First-principles data

When SiPN3 (#4) is calculated with r2SCAN meta-GGA, the electron effective mass for density of states calculations is 2.42 mₑ, the hole density-of-states effective mass is 3.49 mₑ, the minimum energy separation to the next conduction band for states near the CBM is 0.00 eV, the m*_e along the lightest axis is 0.31 mₑ, the m*_e along the heaviest axis is 2.53 mₑ and the magnitude of the exchange splitting of the conduction band edge is 0.00 eV.